When Al1 Co5 in Cmmm is calculated with r2SCAN, the volume of the unit cell (12 atoms) is 135.0 Å³ and the volume per atom is 11.25 Å³. We ran PBEsol on P1 Sn1 Ti2 in P6<sub>3</sub>/mmc and found that its volume of the unit cell is 140.5 Å³ and its number of formula units Z is 2. When Ag2 Se4 Tl2 U1 in C2/m is calculated with PBEsol, the volume of the unit cell is 448.4 Å³ and the number of atoms in the cell is 18. We ran vdW-DF-cx on CdO in Fm-3m and found that its volume of the unit cell is 104.8 Å³ and its number of atoms in the cell is 8. When Br1 Cl1 Zr1 in P2<sub>1</sub>/m is calculated with HSEsol, the volume of the unit cell (6 atoms) is 151.6 Å³. We ran r2SCAN on F6 Ge1 In2 in P-3m1 and found that its volume of the unit cell is 142.9 Å³, its number of atoms in the cell is 9 and its volume per atom is 15.88 Å³. When B1 Ni4 Y1 in P6/mmm is calculated with PBEsol, the volume of the unit cell is 143.7 Å³ and the number of formula units Z is 2. We ran PET-OMat-S (machine-learned potential) on D022 VNi<sub>3</sub> and found that its volume of the unit cell (Z = 2) is 89.33 Å³.